Simulation summary

crystal, symmetry, functional, Rh 4d orbital occupancy per atom, occupied Rh 4d band center relative to the Fermi level [eV], Ir 5d orbital occupancy per atom, occupied Ir 5d band center relative to the Fermi level [eV], Ge 4s orbital occupancy per atom, occupied Ge 4s band center relative to the Fermi level [eV]
Sr2Rh3IrGe4, P-4m2, r²SCAN, 8.4, -3.00, 8.2, -3.23, 1.5, -9.22